First-principles data

chalcopyrite lithium gallium ditelluride (I-42d, #122), carriers: holes by full matrix elements in PBEsol, on HSE06's bands => full-matrix-element hole mobility 140 cm²/(V s)